hafnium(0001)/N-ended δ-MoN-type molybdenum mononitride (112̄0) / r2SCAN+rVV10 (remark: this method failed its lab check) / W_sep: 5.02 J m⁻² / work of adhesion (lesser of the work of separation and twice the metal surface energy): 4.33 J m⁻² / Young–Dupré contact angle: 0 deg
Ce₄B₂N₅ [C2/m] / r²SCAN / shortest B–N distance: 1.48 angstrom / shortest Ce–N distance: 2.39 angstrom